DFT results

compound	space group	case	theory	remark	E_vac − E_VBM [eV]	experimental value
MgGa2GeN4	I-42m	(110) surface, ending in MgGeN2 over N, from the bulk band edges	hybrid DFT (HSE06)	-	6.0	-
O₈Ru₃Sr₂(100)	C2/m	outermost layer Sr, subsurface 4 O, from the bulk band edges	hybrid DFT (HSE06)	The ionisation energy lies outside the usual range, so it may be wrong	2.8	-
CrCs₂F₆Na(110)	Fm3̄m	t_film = 6.1 Å	hybrid DFT (HSE06)	-	6.5	-
K2Sn2O3	I213	(211) surface, ending in O (out of KSnO) over Sn, from the bulk band edges	hybrid DFT (HSE06)	-	3.4	-
IrLaO₃(100)	Pnma	outermost layer 2 O, subsurface La, from the bulk band edges	DFT (r2SCAN)	-	3.9	-
BeO	F-43m	(110) surface	DFT (r2SCAN)	-	7.5	-
AlGa₂In₂Sb₅(100)	I4̄m2	t_film = 4.4 Å	DFT-PBEsol	-	4.8	-
As₂CaFeO₁₀Zn(112)	P1̄	outermost layer a half layer of Ca, subsurface O, from the bulk band edges	r2SCAN+U	-	8.0	-
ClHgTl	-	slab cut parallel to the (100) plane, slab thickness of about 9 Å, indexed in the ordered cell, Cl atoms nearest the surface replaced with I	DFT (r2SCAN)	-	5.4	-
perovskite BaS₃Zr(001)	Pnma	outermost layer 2 S, subsurface S, from the bulk band edges	hybrid DFT (HSE06)	-	6.6	-
PbS(131)	Cmcm	outermost layer Pb, subsurface S, from the bulk band edges	r2SCAN+rVV10	-	5.0	PbS (Fm-3m): surface ionisation energy = 5 eV (photoemission threshold)
CO₃Tl₂(100)	C2/m	outermost layer Tl, subsurface Tl and CO₃, from the bulk band edges	r2SCAN+rVV10	-	5.4	-
Mg₂N₂Zn(001)	I4/mmm	outermost layer Mg, subsurface N, from the bulk band edges	DFT (r2SCAN)	-	3.0	-
alumotantite (AlO₄Ta)	-	(110) face, outermost layer O, subsurface Al, from the bulk band edges	DFT (r2SCAN)	-	7.8	-
Ba₆PtS₅(010)	C2/m	t_film = 20.1 Å	DFT-PBEsol	-	4.0	-
SrZnO2	Pnma	(100) surface, 5.8 Å film	DFT-PBEsol	-	5.1	-